First-principles data

At the r2SCAN level, a dilute Ba atom occupying a Ta lattice site (Ba<sub>Ta</sub>) in θ-TaN (remark: with a chemical potential of -1.59 eV for the replaced atom) shows a heat of solution from its element of 6.97 eV.

At the r2SCAN level, a dilute Ge solute in TmMn12 (I-4m2) (remark: it replaces Mn; with a chemical potential of 0.0 eV for the replaced atom) shows a heat of solution from its element of -0.60 eV.

At the r2SCAN level, a dilute P solute in Sc5Si3 (P63/mcm) (remark: it replaces Si; with a chemical potential of -2.16 eV for the replaced atom) shows a heat of solution from its element of -3.55 eV.

According to r2SCAN, a dilute Si dopant in orthorhombic Ta<sub>5</sub>B<sub>6</sub> (Cmmm) (remark: it replaces B; with a chemical potential of -0.49 eV for the replaced atom) has a heat of solution from its element of 1.49 eV.

According to r2SCAN, a dilute Bi solute in hexagonal Mn3Sn (P63/mmc) (remark: it replaces Sn; with a chemical potential of -0.16 eV for the replaced atom) has a heat of solution from its element of 0.69 eV.

According to r2SCAN, a dilute S dopant in pyrochlore Y<sub>2</sub>Ir<sub>2</sub>O<sub>7</sub> (remark: it replaces Ir; with a chemical potential of -0.79 eV for the replaced atom) has a heat of solution from its element of 1.38 eV.

At the r2SCAN level, a dilute B solute on Si's site in CePd2Si2 (I4/mmm) (remark: with a chemical potential of -1.08 eV for the replaced atom) shows a heat of solution from its element of 0.75 eV.

At the r2SCAN level, a dilute Pt solute in C15 LaNi2 (Fd-3m) (remark: it replaces Ni; with a chemical potential of -0.3 eV for the replaced atom) shows a heat of solution from its element of -1.84 eV.

According to r2SCAN, a dilute Co dopant in monoclinic Ga<sub>2</sub>Ti<sub>7</sub>O<sub>6</sub> (C2/m) (remark: it replaces Ga; with a chemical potential of -0.45 eV for the replaced atom) has a heat of solution from its element of 0.40 eV.

According to r2SCAN, As in dilute solid solution in DyRu2Si2 (I4/mmm) (remark: it replaces Si; with a chemical potential of -1.92 eV for the replaced atom) has a heat of solution from its element of -1.84 eV.

According to r2SCAN, a dilute Ba solute in ZrSi2 (Cmcm) (remark: it replaces Zr; with a chemical potential of -1.97 eV for the replaced atom) has a heat of solution from its element of 2.86 eV.

According to r2SCAN, a dilute Sn dopant in tetragonal IrO<sub>2</sub> (P4<sub>2</sub>/mnm) (remark: it replaces Ir; with a chemical potential of -0.65 eV for the replaced atom) has a heat of solution from its element of -2.75 eV.

According to r2SCAN, a dilute O atom occupying a C lattice site (O<sub>C</sub>) in hexagonal Zr<sub>3</sub>GaC<sub>2</sub> (P6<sub>3</sub>/mmc) (remark: with a chemical potential of -1.42 eV for the replaced atom) has a heat of solution from its element of -5.19 eV.

According to r2SCAN, a dilute Si dopant in γ-brass Cu<sub>9</sub>In<sub>4</sub> (remark: it replaces In; with a chemical potential of -0.12 eV for the replaced atom) has a heat of solution from its element of -0.22 eV.

At the r2SCAN level, a dilute Al dopant in tetragonal Ba<sub>2</sub>Nb<sub>5</sub>O<sub>9</sub> (P4/mmm) (remark: it replaces Nb; with a chemical potential of -0.64 eV for the replaced atom) shows a heat of solution from its element of -1.00 eV.

At the r2SCAN level, a dilute Ga dopant in FeB-type TiSi (remark: it replaces Si; with a chemical potential of -0.59 eV for the replaced atom) shows a heat of solution from its element of -0.05 eV.